DFT results

Calculations on La3Sc7Pt4 (C2/m) with DFT-r2SCAN yield a conventional cell volume of 658.8 Å³ and a number of atoms in the cell of 28.

Calculations on Ta2W3Ru4 (P-3m1) with DFT-HSE06 yield a conventional cell volume (Z = 1) of 139.4 Å³ and a volume per atom of 15.49 Å³.

With DFT-HSE06, we obtain for Sr2SnS4 (P21/m) a conventional cell volume of 383.9 Å³ and a number of formula units Z of 2.

With DFT-PBEsol, we obtain for InGa3Sb3As (R3m) a conventional cell volume (hexagonal axes) of 684.3 Å³, a number of formula units Z of 3 and a volume per atom of 28.51 Å³.

Calculations on Ga2Al5P7 (Imm2) with GFN1-xTB (tight binding) yield a conventional cell volume of 607.8 Å³ and a number of atoms in the cell of 28.

Calculations on zirconium disilicide (P6_222) with DFT (LDA) yield a conventional cell volume of 143.8 Å³ and a number of formula units Z of 3.

With DFT-r2SCAN, we obtain for ZnSiAs2 (Pna21) a conventional cell volume (16 atoms) of 344.0 Å³.

Calculations on TiCu4Zn8 (I4/mmm) with DFT-r2SCAN yield a conventional cell volume of 351.5 Å³ and a number of atoms in the cell of 26.

With PBE+D3, we obtain for fluorite-type SrCl2 (Fm-3m) a conventional cell volume (12 atoms) of 336.8 Å³.

With rSCAN, we obtain for titanium dioxide (P3_121) a conventional cell volume (9 atoms) of 176.9 Å³ and a volume per atom of 19.66 Å³.

Calculations on BiSnTe3 (P-31m) with r²SCAN+rVV10 yield a conventional cell volume of 362.8 Å³ and a number of atoms in the cell of 10.

Calculations on GeCrTe3 (R-3) with r²SCAN+D3(BJ) yield a conventional cell volume (hexagonal axes) of 843.3 Å³ and a number of formula units Z of 6.

With DFT-r2SCAN, we obtain for BaSr3Co2Pd2N2 (Fmmm) a conventional cell volume of 833.9 Å³ and a number of formula units Z of 4.

Calculations on Mo3S5Se (R3) with rev-vdW-DF2 yield a conventional cell volume (hexagonal axes, Z = 3) of 503.3 Å³.

Calculations on WO3 (P4/nmm) with MS2 yield a conventional cell volume of 112.0 Å³ and a number of formula units Z of 2.

Calculations on tantalum arsenide (P-62m) with rev-vdW-DF2 yield a conventional cell volume (Z = 3) of 121.2 Å³.